First-principles data

- TiGa in Pnma: HSE unit cell volume (8 atoms) 125.1 Å³
- Sr₂ZnP₂ in Cmc2₁: GGA-PBE unit cell volume 511.4 Å³, number of atoms in the cell 20